Calculated properties

crystal; symmetry; method; result; experiment
WMo3Te2S6; P-6m2; r²SCAN+rVV10; "CV at 50 K 47 J/(mol K); CV at 100 K 126 J/(mol K); CV at 200 K 224 J/(mol K); CV at 298 K 260 J/(mol K); CV at 600 K 289 J/(mol K); CV at 1000 K 295 J/(mol K)"; -
monoclinic Cu2In2Te3S; No. 5; r²SCAN+rVV10; "CV at 50 K 84.8 J/(mol K); CV at 100 K 144.8 J/(mol K); CV at 200 K 181.6 J/(mol K); CV at 298 K 191.2 J/(mol K); CV at 600 K 197.6 J/(mol K); CV at 1000 K 198.4 J/(mol K)"; -
rhombohedral SrAl2O(BO3)2; No. 167; r²SCAN; "CV at 50 K 35 J/(mol K); CV at 100 K 79 J/(mol K); CV at 200 K 143 J/(mol K); CV at 298 K 185 J/(mol K); CV at 600 K 251 J/(mol K); CV at 1000 K 278 J/(mol K)"; -
tetragonal K5Pr4Si4O16F; No. 82; r²SCAN; "CV at 50 K 99 J/(mol K); CV at 100 K 276 J/(mol K); CV at 200 K 465 J/(mol K); CV at 298 K 564 J/(mol K); CV at 600 K 684 J/(mol K); CV at 1000 K 723 J/(mol K)"; -
Mn3Cr4CmO12; Im-3; r²SCAN+U; "CV at 50 K 0.25 k_B per atom; CV at 100 K 0.77 k_B per atom; CV at 200 K 1.68 k_B per atom; CV at 298 K 2.21 k_B per atom; CV at 600 K 2.75 k_B per atom; CV at 1000 K 2.91 k_B per atom"; -
Ba3TeO6; R-3; r²SCAN; "CV at 50 K 55 J/(mol K); CV at 100 K 110 J/(mol K); CV at 200 K 174 J/(mol K); CV at 298 K 206 J/(mol K); CV at 600 K 237 J/(mol K); CV at 1000 K 245 J/(mol K)"; -
cubic La3Bi5O12; No. 217; r²SCAN; "CV at 50 K 116 J/(mol K); CV at 100 K 232 J/(mol K); CV at 200 K 362 J/(mol K); CV at 298 K 422 J/(mol K); CV at 600 K 476 J/(mol K); CV at 1000 K 490 J/(mol K)"; -
ZnSb2F12; P-1; r²SCAN+rVV10; "CV at 50 K 68 J/(mol K); CV at 100 K 153 J/(mol K); CV at 200 K 253 J/(mol K); CV at 298 K 302 J/(mol K); CV at 600 K 351 J/(mol K); CV at 1000 K 366 J/(mol K)"; -
Ba4HfO6; R-3c; r²SCAN; "CV at 50 K 73 J/(mol K); CV at 100 K 141 J/(mol K); CV at 200 K 213 J/(mol K); CV at 298 K 242 J/(mol K); CV at 600 K 265 J/(mol K); CV at 1000 K 271 J/(mol K)"; -
orthorhombic MgMnSnO4; No. 74; r²SCAN+U; "CV at 50 K 14.7 J/(mol K); CV at 100 K 48.3 J/(mol K); CV at 200 K 105.7 J/(mol K); CV at 298 K 135.1 J/(mol K); CV at 600 K 163.1 J/(mol K); CV at 1000 K 170.1 J/(mol K)"; -
rhombohedral KNiP3O9; No. 146; r²SCAN+U; "CV at 50 K 38 J/(mol K); CV at 100 K 97 J/(mol K); CV at 200 K 176 J/(mol K); CV at 298 K 225 J/(mol K); CV at 600 K 298 J/(mol K); CV at 1000 K 328 J/(mol K)"; -
rhombohedral La2CuFeO6; No. 148; r²SCAN+U; "CV at 50 K 36 J/(mol K); CV at 100 K 92 J/(mol K); CV at 200 K 169 J/(mol K); CV at 298 K 204 J/(mol K); CV at 600 K 236 J/(mol K); CV at 1000 K 245 J/(mol K)"; -
ZrNb2C2; Immm; r²SCAN; "CV at 50 K 12.0 J/(mol K); CV at 100 K 40.5 J/(mol K); CV at 200 K 75.5 J/(mol K); CV at 298 K 95.0 J/(mol K); CV at 600 K 115.5 J/(mol K); CV at 1000 K 121.0 J/(mol K)"; -
monoclinic PTeSe3; No. 14; r²SCAN+rVV10; "CV at 50 K 55.5 J/(mol K); CV at 100 K 83.5 J/(mol K); CV at 200 K 106.5 J/(mol K); CV at 298 K 115.0 J/(mol K); CV at 600 K 122.0 J/(mol K); CV at 1000 K 123.5 J/(mol K)"; -
monoclinic Cu3(CO3)2(OH)2; No. 14; r²SCAN; "CV at 50 K 39 J/(mol K); CV at 100 K 98 J/(mol K); CV at 200 K 174 J/(mol K); CV at 298 K 222 J/(mol K); CV at 600 K 298 J/(mol K); CV at 1000 K 334 J/(mol K)"; -
orthorhombic CsTbCdSe3; No. 63; r²SCAN+rVV10; "CV at 50 K 75.0 J/(mol K); CV at 100 K 118.8 J/(mol K); CV at 200 K 140.4 J/(mol K); CV at 298 K 145.2 J/(mol K); CV at 600 K 148.8 J/(mol K); CV at 1000 K 149.4 J/(mol K)"; -
orthorhombic NaMnVO4; No. 62; r²SCAN+U; "CV at 50 K 25.9 J/(mol K); CV at 100 K 65.8 J/(mol K); CV at 200 K 112.7 J/(mol K); CV at 298 K 135.1 J/(mol K); CV at 600 K 161.0 J/(mol K); CV at 1000 K 169.4 J/(mol K)"; -
monoclinic magnesium tetraphosphide (MgP4); No. 14; r²SCAN; "CV at 50 K 15.5 J/(mol K); CV at 100 K 46.5 J/(mol K); CV at 200 K 87.5 J/(mol K); CV at 298 K 104.5 J/(mol K); CV at 600 K 119.0 J/(mol K); CV at 1000 K 122.5 J/(mol K)"; -
Y2GaSbO7; Imma; r²SCAN; "CV at 50 K 26 J/(mol K); CV at 100 K 82 J/(mol K); CV at 200 K 165 J/(mol K); CV at 298 K 209 J/(mol K); CV at 600 K 254 J/(mol K); CV at 1000 K 266 J/(mol K)"; -
MnFeOTe; P21/m; r²SCAN; "CV at 50 K 29.2 J/(mol K); CV at 100 K 55.2 J/(mol K); CV at 200 K 79.6 J/(mol K); CV at 298 K 88.8 J/(mol K); CV at 600 K 96.8 J/(mol K); CV at 1000 K 98.8 J/(mol K)"; -
monoclinic NaNbS6; No. 9; r²SCAN; "CV at 50 K 43.2 J/(mol K); CV at 100 K 98.4 J/(mol K); CV at 200 K 155.2 J/(mol K); CV at 298 K 176.0 J/(mol K); CV at 600 K 192.8 J/(mol K); CV at 1000 K 196.8 J/(mol K)"; -
rhombohedral AgCoF3; No. 167; r²SCAN+U; "CV at 50 K 35.0 J/(mol K); CV at 100 K 67.5 J/(mol K); CV at 200 K 100.0 J/(mol K); CV at 298 K 112.0 J/(mol K); CV at 600 K 121.0 J/(mol K); CV at 1000 K 123.5 J/(mol K)"; -
Ga2CrSbO8; Cmmm; r²SCAN+U; "CV at 50 K 20 J/(mol K); CV at 100 K 72 J/(mol K); CV at 200 K 163 J/(mol K); CV at 298 K 217 J/(mol K); CV at 600 K 274 J/(mol K); CV at 1000 K 289 J/(mol K)"; -
orthorhombic V2O3F; No. 38; r²SCAN+U; "CV at 50 K 7.8 J/(mol K); CV at 100 K 35.4 J/(mol K); CV at 200 K 85.8 J/(mol K); CV at 298 K 112.8 J/(mol K); CV at 600 K 138.6 J/(mol K); CV at 1000 K 145.2 J/(mol K)"; -
monoclinic LiOH·H2O; No. 12; r²SCAN+rVV10; "CV at 50 K 8.4 J/(mol K); CV at 100 K 25.8 J/(mol K); CV at 200 K 54.0 J/(mol K); CV at 298 K 73.2 J/(mol K); CV at 600 K 103.2 J/(mol K); CV at 1000 K 120.6 J/(mol K)"; heat capacity 79.5 J/(mol K) for LiOH(H2O) (298 K)
triclinic BaCu2SiSe3S; No. 1; r²SCAN+rVV10; "CV at 50 K 80.0 J/(mol K); CV at 100 K 131.2 J/(mol K); CV at 200 K 171.2 J/(mol K); CV at 298 K 184.8 J/(mol K); CV at 600 K 195.2 J/(mol K); CV at 1000 K 198.4 J/(mol K)"; -
filled skutterudite EuFe4Sb12; -; r²SCAN; "CV at 50 K 153 J/(mol K); CV at 100 K 298 J/(mol K); CV at 200 K 382 J/(mol K); CV at 298 K 405 J/(mol K); CV at 600 K 418 J/(mol K); CV at 1000 K 422 J/(mol K)"; -
hexagonal AuRhO2; No. 194; r²SCAN; "CV at 50 K 17.6 J/(mol K); CV at 100 K 34.4 J/(mol K); CV at 200 K 59.6 J/(mol K); CV at 298 K 75.6 J/(mol K); CV at 600 K 92.4 J/(mol K); CV at 1000 K 96.8 J/(mol K)"; -
trigonal WMo3Te2Se2S4; No. 156; r²SCAN+rVV10; "CV at 50 K 54 J/(mol K); CV at 100 K 140 J/(mol K); CV at 200 K 234 J/(mol K); CV at 298 K 266 J/(mol K); CV at 600 K 290 J/(mol K); CV at 1000 K 296 J/(mol K)"; -
monoclinic Mg2Sn2As3P; No. 5; r²SCAN+rVV10; "CV at 50 K 57.6 J/(mol K); CV at 100 K 113.6 J/(mol K); CV at 200 K 167.2 J/(mol K); CV at 298 K 183.2 J/(mol K); CV at 600 K 195.2 J/(mol K); CV at 1000 K 197.6 J/(mol K)"; -
cubic Sr3PBr3; No. 214; r²SCAN+rVV10; "CV at 50 K 81.9 J/(mol K); CV at 100 K 135.1 J/(mol K); CV at 200 K 162.4 J/(mol K); CV at 298 K 168.7 J/(mol K); CV at 600 K 172.9 J/(mol K); CV at 1000 K 174.3 J/(mol K)"; -
rhombohedral Zr3TiN4; No. 166; r²SCAN; "CV at 50 K 16.0 J/(mol K); CV at 100 K 60.8 J/(mol K); CV at 200 K 124.0 J/(mol K); CV at 298 K 156.8 J/(mol K); CV at 600 K 187.2 J/(mol K); CV at 1000 K 195.2 J/(mol K)"; -